Calculations on Bi2S5 (I4) with r2SCAN+rVV10 yield a magnetization M of 0.0 Bohr magnetons per atom. With PBEsol, we obtain for MnAu6Zn (C2/m) a magnetization M of 0.5 Bohr magnetons per atom. Calculations on La2Mn3IrSi4 (P-4m2) with r2SCAN yield a magnetization M of 0.4 Bohr magnetons per atom. Calculations on Ra2CoMoO6 (Fm-3m) with r2SCAN+U yield a magnetization M of 0.0 Bohr magnetons per atom. With r2SCAN+rVV10, we obtain for BeB12N2 (R-3m) a magnetization M of 0.0 Bohr magnetons per atom. Calculations on Ti2Fe2Ir2SnAl (P-4m2) (-3% uniaxial strain along [110], other dimensions held) with SCAN+rVV10 yield a magnetization M of 0.1 Bohr magnetons per atom. With HSEsol, we obtain for L12 CrPd3 (+6.75% shear strain between [110] and [001]) (remark: not the ground state) a magnetization M of 0.8 Bohr magnetons per atom. With r2SCAN, we obtain for Y2NF (R-3m) a magnetization M of 0.0 Bohr magnetons per atom. Calculations on LaAgIn5 (P4/mmm) with PBEsol yield a magnetization M of 0.0 Bohr magnetons per atom. Calculations on Nb3Co2Al3 (P-62m) (on the lattice of Nb3Co2In3) with PBEsol yield a magnetization M of 0.2 Bohr magnetons per atom. With r2SCAN+U+rVV10, we obtain for Ti3SBr6Cl (P3m1) a magnetization M of 0.0 Bohr magnetons per atom. Calculations on Sc10Al3Sb3 (P-62m) with r2SCAN yield a magnetization M of 0.1 Bohr magnetons per atom. With r2SCAN+rVV10, we obtain for Ba4As (Cm) a magnetization M of 0.2 Bohr magnetons per atom. With r2SCAN, we obtain for TaNiIrZn (F-43m) a magnetization M of 0.0 Bohr magnetons per atom. With r2SCAN+U, we obtain for KFe4(PO4)3 (P21/c) a magnetization M of 0.4 Bohr magnetons per atom. Calculations on Li2Cd (P6222) with r2SCAN yield a magnetization M of 0.0 Bohr magnetons per atom. With r2SCAN+rVV10, we obtain for WBSe3 (P3m1) a magnetization M of 0.0 Bohr magnetons per atom. Calculations on BaIrPtO6 (P312) (+0.5% biaxial strain in the (0001) plane) with r2SCAN+rVV10 yield a magnetization M of 0.3 Bohr magnetons per atom. Calculations on MnSO4 (C2/c) with WC (remark: not the ground state) yield a magnetization M of 0.8 Bohr magnetons per atom. With WC, we obtain for D019 Fe3Ga (+3% biaxial strain in the (0001) plane) a magnetization M of 1.6 Bohr magnetons per atom. Calculations on MnPt8Zn2 (C2/m) with r2SCAN yield a magnetization M of 0.0 Bohr magnetons per atom. Calculations on Ag3Mg2(PO4)3 (C2/c) with r2SCAN yield a magnetization M of 0.0 Bohr magnetons per atom. With r2SCAN+U, we obtain for Na2FeTeO6 (R3) a magnetization M of 0.4 Bohr magnetons per atom. Calculations on NbCrSi (P-62m) with r2SCAN yield a magnetization M of 0.7 Bohr magnetons per atom. Calculations on NpSnCl6 (R-3) with r2SCAN+U yield a magnetization M of 0.4 Bohr magnetons per atom. Calculations on RbAuPo (P63/mmc) with r2SCAN+rVV10 yield a magnetization M of 0.0 Bohr magnetons per atom. Calculations on LiTi3Se6 (P-3m1) with r2SCAN+rVV10 yield a magnetization M of 0.1 Bohr magnetons per atom. With r2SCAN, we obtain for ScFe2B6 (Immm) a magnetization M of 0.0 Bohr magnetons per atom. Calculations on Y3Sc7Pt4 (C2/m) with r2SCAN yield a magnetization M of 0.2 Bohr magnetons per atom. With r2SCAN, we obtain for ordered Rb0.5K0.5Co2Te2 (C2/m) (spins ferromagnetic) a magnetization M of 0.7 Bohr magnetons per atom. With PBEsol, we obtain for RuMn2Al3 (P4/mmm) a magnetization M of 0.7 Bohr magnetons per atom. Calculations on Lu3Ni6Si2 (Im-3m) with r2SCAN yield a magnetization M of 0.0 Bohr magnetons per atom.